| crystal | symmetry | case | theory | result |
|---|---|---|---|---|
| LuOF | F4̄3m, No. 216 | - | PBEsol, harmonic | PBEsol first phonon gap edge ratio (upper/lower, 1 if gapless) 1; ZPE (PBEsol) 53.7 meV atom⁻¹; vibrational entropy at 298 K (PBEsol) 69.0 J/(mol K); harmonic Cv(298 K) from PBEsol 62.4 J/(mol K) |
| Zn2AlSbN4 | I-4 | element: Sb | PBEsol, harmonic | PBEsol first phonon gap edge ratio (upper/lower, 1 if gapless) 1.29; ZPE (PBEsol) 73.8 meV atom⁻¹; vibrational entropy at 298 K (PBEsol) 142.4 J/(mol K); mean vibration frequency ⟨ω⟩ of antimony atoms with the PBEsol functional 206 cm^-1; antimony mean force constant ⟨F⟩ calculated with PBEsol 464 N/m; PBEsol rms displacement of Sb along one axis at 0 K 0.0305 Å |
| Li2TbO2 | I4/mmm | - | PBEsol, harmonic | PBEsol first phonon gap edge ratio (upper/lower, 1 if gapless) 1; ZPE (PBEsol) 69.4 meV atom⁻¹; vibrational entropy at 298 K (PBEsol) 87.5 J/(mol K) |
| WOs₂Zn | Fm3̄m, No. 225 | element: Zn | PBEsol, harmonic | PBEsol first phonon gap edge ratio (upper/lower, 1 if gapless) 1.09; ZPE (PBEsol) 28.6 meV atom⁻¹; vibrational entropy at 298 K (PBEsol) 138.4 J/(mol K); mean vibration frequency ⟨ω⟩ of zinc atoms with the PBEsol functional 192 cm^-1; zinc mean force constant ⟨F⟩ calculated with PBEsol 152 N/m; PBEsol rms displacement of Zn along one axis at 0 K 0.0387 Å |
| AlB2-type ThAl₂ | - | - | PBEsol, harmonic | PBEsol first phonon gap edge ratio (upper/lower, 1 if gapless) 1.3; ZPE (PBEsol) 37.5 meV atom⁻¹; vibrational entropy at 298 K (PBEsol) 93.3 J/(mol K) |
| KBe₂Br₃Cl₂ | C2, No. 5 | - | PBEsol, harmonic | PBEsol first phonon gap edge ratio (upper/lower, 1 if gapless) 1.11; ZPE (PBEsol) 39.5 meV atom⁻¹; vibrational entropy at 298 K (PBEsol) 294.4 J/(mol K); harmonic Cv(298 K) from PBEsol 175.2 J/(mol K) |
| HoPd₄Au₂Hg | I4/mmm, No. 139 | - | PBEsol, harmonic | PBEsol first phonon gap edge ratio (upper/lower, 1 if gapless) 1; ZPE (PBEsol) 21.1 meV atom⁻¹; vibrational entropy at 298 K (PBEsol) 335.2 J/(mol K); harmonic Cv(298 K) from PBEsol 194.4 J/(mol K) |
| YRu₂Si₂ | I4/mmm, No. 139 | - | PBEsol, harmonic | PBEsol first phonon gap edge ratio (upper/lower, 1 if gapless) 1.39; ZPE (PBEsol) 45.0 meV atom⁻¹; vibrational entropy at 298 K (PBEsol) 130.0 J/(mol K) |